DFT results

| crystal | symmetry | theory | remark | result |
|---|---|---|---|---|
| Br$_{2}$P$_{2}$S$_{3}$SeZn$_{8}$ | P1, no. 1 | HSE06 | - | volume of the unit cell 356.2 Å³; number of formula units Z 1; volume per atom 22.26 Å³ |
| Lu2VCrO6 | P4/mmm | SevenNet-0 (machine-learned potential) | - | unit cell volume (10 atoms) 114.0 Å³; volume per atom 11.40 Å³ |
| AuRbSe | Cmme, no. 67 | r2SCAN+rVV10 | - | cell volume V 364.2 Å³; number of formula units Z 4 |
| MgAl2Se4 | R-3m | PET-OMat-S+D3(BJ) (machine-learned potential) | - | cell volume V (hexagonal axes) 499.9 Å³; number of formula units Z 3 |
| As$_{2}$BaCa$_{6}$Se$_{7}$Sn$_{2}$Tl$_{2}$ | P$\bar{3}$m1, no. 164 | r2SCAN+rVV10 | - | volume of the conventional unit cell 560.6 Å³; number of formula units Z 1; volume per atom 28.03 Å³ |
| NaVF3 | Pnma | r2SCAN+U | - | unit cell volume (20 atoms) 243.4 Å³ |
| Al$_{2}$CaPtZn | I4mm, no. 107 | PBEsol | - | unit cell volume (10 atoms) 187.8 Å³; volume per atom 18.78 Å³ |
| Co$_{4}$Fe$_{5}$Pd | P4/mmm, no. 123 | SevenNet-0 (machine-learned potential) | doubtful: it relaxed to a cell whose proportions differ from the given one's by over 8% | unit cell volume (Z = 1) 119.2 Å³ |
| CoPdPt$_{2}$ | R$\bar{3}$m, no. 166 | r²SCAN | - | volume of the unit cell (hexagonal axes, 12 atoms) 171.5 Å³ |
| Ba$_{9}$Br$_{16}$Sn$_{5}$ | P3m1, no. 156 | r²SCAN | - | volume of the unit cell (Z = 2) 2212 Å³ |
| bismuth tellurium chloride | Pmmn, no. 59 | r2SCAN+rVV10 | - | unit cell volume 204.2 Å³; number of atoms in the cell 6; volume per atom 34.04 Å³ |
| Ag$_{2}$Au$_{8}$InSn | C2/m, no. 12 | r²SCAN | - | volume of the conventional unit cell 438.6 Å³; number of atoms in the cell 24; volume per atom 18.28 Å³ |
| Li2PdAl | F-43m | r2SCAN+SOC | - | volume of the unit cell 223.1 Å³; number of atoms in the cell 16 |
| lanthanum scandium oxide | Imma, no. 74 | r²SCAN | - | unit cell volume (Z = 4) 266.2 Å³; volume per atom 13.31 Å³ |
| CuSe$_{2}$Tl | I$\bar{4}$2d, no. 122 | PET-OMat-S+D3(BJ) (machine-learned potential) | - | unit-cell volume (16 atoms) 406.7 Å³; volume per atom 25.42 Å³ |
| GaV | Cmcm, no. 63 | LDA | - | conventional cell volume (Z = 4) 107.6 Å³; volume per atom 13.45 Å³ |
| ordered ZnS<sub>0.25</sub>Se<sub>0.25</sub>Te<sub>0.5</sub> | I-42m | Stillinger-Weber (force field) | - | unit cell volume (16 atoms) 398.7 Å³ |
| ZnTe | R-3m | r2SCAN+rVV10 | - | volume of the unit cell (hexagonal axes) 335.6 Å³; number of formula units Z 6 |
| Ga$_{2}$Mg$_{3}$Pd$_{4}$ | P$\bar{3}$m1, no. 164 | r²SCAN | - | unit-cell volume 138.7 Å³; number of formula units Z 1; volume per atom 15.41 Å³ |
| In$_{3}$LaO$_{6}$ | Pmc2$_{1}$, no. 26 | r²SCAN | - | volume of the conventional unit cell 266.4 Å³; number of formula units Z 2 |
| B$_{6}$Nb$_{2}$Zn | P6/mmm, no. 191 | r2SCAN+rVV10 | - | conventional cell volume (Z = 1) 82.78 Å³ |
| AlAu2Cu9 | P-3m1 | r²SCAN | - | conventional cell volume (12 atoms) 153.2 Å³ |
| Ni$_{5}$Ti | Cmmm, no. 65 | r2SCAN+rVV10 | - | unit cell volume (Z = 2) 131.6 Å³ |
| stannite-type Cu$_{2}$HgSiTe$_{4}$ | - | LDA | - | unit cell volume (16 atoms) 432.5 Å³; volume per atom 27.03 Å³ |
| C$_{3}$Ta$_{2}$Zr$_{2}$ | C2/m, no. 12 | r²SCAN | - | cell volume 191.1 Å³; number of formula units Z 2; volume per atom 13.65 Å³ |
| AsPtSe$_{2}$Y$_{4}$ | P2/m, no. 10 | r²SCAN | - | cell volume 196.2 Å³; number of formula units Z 1; volume per atom 24.53 Å³ |
| Cl$_{2}$F$_{4}$SnTl$_{2}$ | C2/m, no. 12 | r2SCAN+rVV10 | - | unit cell volume (Z = 2) 365.9 Å³ |
| antifluorite Li2Se | Fm-3m | r²SCAN | - | unit cell volume (Z = 4) 214.3 Å³; volume per atom 17.86 Å³ |
| F$_{3}$Mg$_{3}$N | Pm$\bar{3}$m, no. 221 | r²SCAN | - | unit-cell volume 74.41 Å³; number of atoms in the cell 7; volume per atom 10.63 Å³ |
| indium(II) selenide | I4/mcm, no. 140 | PBEsol | - | unit cell volume (Z = 8) 423.1 Å³ |
| Mg$_{2}$STe | P4/mmm, no. 123 | PBEsol | - | unit cell volume 87.39 Å³; number of atoms in the cell 4 |
| MoNa$_{3}$O$_{6}$Sc$_{2}$ | C2/m, no. 12 | r2SCAN+U | - | unit cell volume (24 atoms) 279.8 Å³ |